First-principles data

According to r²SCAN+rVV10 with HSE06 band edges, cubic CoSi2(111)/tetragonal AgGaS2(110) (remark: this method failed a lab check: a barrier's change between two metals on one substrate) has an Ec − EF at the interface of 0.43 eV and an EF − Ev at the interface of 1.84 eV.
According to r2SCAN, Sn-119 Mossbauer data on Ni2PtSn [#123] has an isomer shift at Sn nuclei (CaSnO3 or SnO2 standard) of 1.38 mm/s, a Mössbauer quadrupole splitting of tin of -0.05 mm/s, an electric field gradient (EFG) Vzz at tin nuclei of 0.59 ×10²¹ V/m² and a Sn-site field-gradient asymmetry parameter of 0.00.
At the r2SCAN level, Y2RhPt3Si4 [P-4m2] shows an electric field gradient (EFG) Vzz at yttrium nuclei of 3.36 ×10²¹ V/m², an Y-site field-gradient asymmetry parameter of 0.11, an electric field gradient (EFG) Vzz at rhodium nuclei of -5.50 ×10²¹ V/m² and a Rh-site field-gradient asymmetry parameter of 0.00.
According to r2SCAN, Y2ScMg [#123] has an electric field gradient (EFG) Vzz at yttrium nuclei of -1.10 ×10²¹ V/m², an Y-site field-gradient asymmetry parameter of 0.00, an electric field gradient (EFG) Vzz at scandium nuclei of 1.02 ×10²¹ V/m², a Sc-site field-gradient asymmetry parameter of 0.00, a magnitude of the Sc quadrupole coupling constant of 5.41 MHz and a highest NQR transition frequency for Sc of 1.16 MHz.